[DD-RSH-CAM] phenacite-type germanium(IV) nitride, vacant nitrogen site, Wyckoff position 6h (0.33, 0.3, 0.25) (remark: further charges may be stable): (+/-) CTL above the VBM = 3.05 eV, (+/-) CTL below the CBM = 1.38 eV, (-/2-) CTL above the VBM = 4.25 eV, (-/2-) CTL below the CBM = 0.17 eV